{"compound": "ZrNi2Cu3", "space_group": "P6/mmm", "method": "LDA", "unit-cell volume (6 atoms) [Å³]": 75.27}
{"compound": "Cr8BC3", "space_group": "P422", "method": "SevenNet-l3i5 (machine-learned potential)", "unit-cell volume [Å³]": 109.5, "number of atoms in the cell": 12}
{"compound": "Ti4CaSrO8", "space_group": "Amm2", "method": "MACE-MPA-0 (machine-learned potential)", "unit cell volume [Å³]": 317.8, "number of atoms in the cell": 28}
{"compound": "ZrTiSi4", "space_group": "Pmmn", "method": "r²SCAN", "unit cell volume (12 atoms) [Å³]": 185.8}